lithium metasilicate (Li2SiO3) [Cmc2_1] was studied in r²SCAN, where its Raman shift Δν̃ of the most intense peak equals 978 cm^-1, its integrated intensity of the strongest Raman line as a percentage of the total equals 29, its differential Raman cross section per unit volume of the strongest line equals 15 ×10⁻⁹ per cm per sr, its total Raman scattering efficiency equals 51 ×10⁻⁹ per cm per sr and its mean optical dielectric constant equals 2.56.
tin tungstate (SnWO4) [P2_13] was studied in r²SCAN, where its Raman shift Δν̃ of the most intense peak equals 116 cm^-1, its integrated intensity of the strongest Raman line as a percentage of the total equals 26, its differential Raman cross section per unit volume of the strongest line equals 490 ×10⁻⁹ per cm per sr, its total Raman scattering efficiency equals 1900 ×10⁻⁹ per cm per sr and its mean optical dielectric constant equals 4.01.